Calculated properties

DFT (r2SCAN) run on CuP2 (copper diphosphide) (#14) finished: mean Bader basin volume (Cu) = 13.4 Å³, mean Bader basin volume (P) = 17.3 Å³
r²SCAN+U run on Fe4 O11 Sr4 (#65), temp. 600 K finished: lattice thermal conductivity = 2.0 W/(m K), isotopically pure lattice thermal conductivity = 2.0 W/(m K), lattice thermal conductivity in 100 nm grains = 1.9 W/(m K), lattice thermal diffusivity = 0.63 mm²/s, isochoric heat capacity = 3.21 MJ/(m³ K), heat capacity weighted anharmonic linewidth percent of frequency = 6.9
r²SCAN+rVV10 run on Ba2 Br2 O1 (#72) finished: bulk modulus = 32 GPa
r²SCAN with HSE06 band edges run on MgBeS2 (I-42d), Mg on Be's site finished: transition level above valence band (+1/0) = 0.03 eV, transition level below conduction band (+1/0) = 4.15 eV
PET-OMat-S (machine-learned potential) run on Ca2PtRhSi2 (P21/m), -1.5% biaxial strain in the (001) plane finished: volume = 19.7 Å³ per atom
DFT (r2SCAN) run on B4 Mn2 Mo1 (#71) finished: states at the Fermi level per eV per atom of its element (Mo 4d) = 0.57, states at the Fermi level per eV per atom of its element (Mn 3d) = 0.64, states at the Fermi level per eV per atom of its element (B 2p) = 0.077
r²SCAN+rVV10 run on cubic Cu3NbS4 (110) on an orthorhombic YCrO3 (001) substrate finished: shortest distance across = 1.90 Å
DFT (r2SCAN) run on Cu1 Pt2 S4 (#10), temp. 600 K finished: lattice thermal conductivity (a) = 5.0 W/(m K), lattice thermal conductivity (b) = 4.9 W/(m K), lattice thermal conductivity (c) = 3.6 W/(m K)
DFT (r2SCAN) run on MgHg4Te5 (R3m), (010) surface, 6.9 Å film (remark: doubtful: the cell's symmetry or starting geometry may have kept it from a lower structure) finished: surface ionization energy = 5.21 eV
r²SCAN+U run on Cu1 Eu2 H4 O12 S2 (#14) finished: magnetic moment = 0.62 μB per atom
DFT-PBEsol run on B1 Ti1 Zn1 (#164) (remark: without LO-TO splitting) finished: highest zone-center phonon = 977 cm⁻¹
DFT (r2SCAN) run on Cd1 Cs3 H5 (#140) finished: electron mass (in the ab plane) = 1.1 m_e, electron mass (along c) = 0.57 m_e
r²SCAN+rVV10 with HSE06 band edges run on AlPS4 (aluminum thiophosphate) (#112), vacancy on the sulfur sublattice finished: transition level below conduction band (+1/0) = 2.91 eV, transition level above valence band (0/-2) = 2.65 eV
hybrid DFT (HSE06) run on Mg2 Pt1 Sr1 (#160) finished: calculated band gap = 0.00 eV
r²SCAN+U run on MnNb4O12 (P1), at 300 K finished: frequency below which heat is carried (50%) = 61 cm-1, frequency below which heat is carried (90%) = 125 cm-1
DFT (r2SCAN) run on Ir1 Ni2 Sr1 (#59) finished: states at Fermi level with spin-orbit coupling = 0.64 per eV per atom